Calculations on the (210) cubic AcN surface (space group Fm-3m, no. 225) with r2SCAN+rVV10 yield a surface energy γ of 0.94 J m⁻².

With DFT (PBEsol), we obtain for the (11-20) trigonal MgZn3S3Se surface (space group P3m1, no. 156) (thickness t = 3.9 Å) a surface energy γ of 0.41 J m⁻².

Calculations on the (001) triclinic Ag2AsSe3 surface (space group P-1, no. 2) with r2SCAN meta-GGA yield a surface energy γ of 0.17 J m⁻².

Calculations on the (100) rock-salt SnSb surface (top layer SnSb, then SnSb) with r2SCAN+rVV10 yield a surface energy γ of 0.48 J m⁻².

Calculations on the (100) surface of zinc-blende HgSe (space group F-43m) (ending in half a plane of Hg over Se) with r2SCAN+rVV10 yield a surface energy γ of 0.25 J m⁻².

With r2SCAN+rVV10, we obtain for the (11-26) hexagonal Nb2VB6 surface (space group P6/mmm, no. 191) a surface energy γ of 2.50 J m⁻².

Calculations on the (100) orthorhombic AgSbO(SeO3)2 surface (space group Cmcm, no. 63) (top layer Se, then O) with r2SCAN+rVV10 yield a surface energy γ of 0.32 J m⁻².

With DFT (PBEsol), we obtain for the (011) orthorhombic Zr3P surface (space group Pnma, no. 62) a surface energy γ of 2.02 J m⁻².

With r2SCAN+U, we obtain for the (110) tetragonal spinel MnV2O4 surface (space group I41/a, no. 88) (top layer half a layer of Mn, then 2 O) a surface energy γ of 1.45 J m⁻².

Calculations on the (11-20) trigonal RbMgCrBr6 surface (space group P312, no. 149) (thickness t = 10.0 Å) with DFT (PBEsol) yield a surface energy γ of 0.24 J m⁻².

With EAM (force field), we obtain for the (110) tetragonal Ti2MoFe surface (space group P4/mmm, no. 123) (thickness t = 4.3 Å) a surface energy γ of 1.74 J m⁻².

Calculations on the (0001) hexagonal Pt3Pd surface (space group P63/mmc, no. 194) (thickness t = 7.0 Å) with MACE-MPA-0 (machine-learned potential) yield a surface energy γ of 1.36 J m⁻².

Calculations on the (111) surface of VFe (space group Pm-3m) with r2SCAN meta-GGA yield a surface energy γ of 2.81 J m⁻².

With r2SCAN meta-GGA, we obtain for the (10-10) surface of AlB2 (space group P6/mmm) (ending in half a plane of Al over B) a surface energy γ of 2.39 J m⁻².

Calculations on the (001) tetragonal Y3ZnIn2 surface (space group P4/mmm, no. 123) with r2SCAN meta-GGA yield a surface energy γ of 1.26 J m⁻².

With HSE06 hybrid DFT, we obtain for the (010) surface of CaNi2In2 (space group C2/m) (7.9 Å film) (remark: doubtful: it includes the strain energy of another functional's geometry) a surface energy γ of 1.01 J m⁻².

With HSE06 hybrid DFT, we obtain for the (010) orthorhombic Y2Ni2Sn surface (space group Immm, no. 71) (thickness t = 8.3 Å) (remark: doubtful: it includes the strain energy of another functional's geometry) a surface energy γ of 1.29 J m⁻².

Calculations on the (010) orthorhombic CrAs2 surface (space group Cmc21, no. 36) (thickness t = 17.0 Å) with DFT (PBEsol) yield a surface energy γ of 1.11 J m⁻².

With r2SCAN meta-GGA, we obtain for the (010) orthorhombic Mg2OS surface (space group Pmmn, no. 59) (top layer Mg2OS, then Mg2OS) a surface energy γ of 1.05 J m⁻².

With r2SCAN meta-GGA, we obtain for the (010) orthorhombic ScVO4 surface (space group Cmcm, no. 63) (top layer half a layer of Sc, then 2 O) a surface energy γ of 0.80 J m⁻².

With r2SCAN meta-GGA, we obtain for the (111) surface of Ca2Pd6Sb (space group Fm-3m) a surface energy γ of 1.05 J m⁻².

With HSE12+SOC, we obtain for the (110) surface of W3MoCr2 (space group P4/mmm) (6.5 Å film) (remark: doubtful: it includes the strain energy of another functional's geometry) a surface energy γ of 3.88 J m⁻².

With r2SCAN meta-GGA, we obtain for the (201) surface of FeCo2B (space group Pnma) a surface energy γ of 2.63 J m⁻².

Calculations on the (100) surface of BaZrF6 (space group Fm-3m) with r2SCAN meta-GGA yield a surface energy γ of 0.24 J m⁻².

With r2SCAN meta-GGA, we obtain for the (100) monoclinic Sc6CN2 surface (space group C2/m, no. 12) (top layer ScN, then Sc) a surface energy γ of 1.28 J m⁻².

Calculations on the (001) monoclinic RbGaCr2O8 surface (space group C2/m, no. 12) (top layer half a layer of Rb, then O) with r2SCAN meta-GGA yield a surface energy γ of 0.30 J m⁻².

Calculations on the (010) surface of Co3Ga2Ge2 (space group Cmmm) with r2SCAN meta-GGA yield a surface energy γ of 0.69 J m⁻².

Calculations on the (11-20) rhombohedral BiAlO3 surface (space group R3m, no. 160) (top layer O, then BiAlO) with r2SCAN meta-GGA yield a surface energy γ of 1.30 J m⁻².

With SevenNet-0 (machine-learned potential), we obtain for the (100) orthorhombic LuFeO3 surface (space group Pnma, no. 62) (thickness t = 11.0 Å) a surface energy γ of 1.14 J m⁻².

With r2SCAN meta-GGA, we obtain for the (112) triclinic NbNOF6 surface (space group P-1, no. 2) a surface energy γ of 0.11 J m⁻².

With r2SCAN meta-GGA, we obtain for the (001) orthorhombic CaGa2S4 surface (space group Imma, no. 74) (remark: perhaps lowered by a distortion) a surface energy γ of 0.60 J m⁻².

Calculations on the (100) tetragonal HfFeGe surface (space group I4/mmm, no. 139) (thickness t = 7.5 Å) with DFT (PBEsol) yield a surface energy γ of 2.35 J m⁻².